Simulation summary

compound; space group; case; theory; calculated Eg(surface) [eV]
GaGeO₃; P3̄1m, trigonal; face: (0 0 1); a search for surface states (r2SCAN); 0.00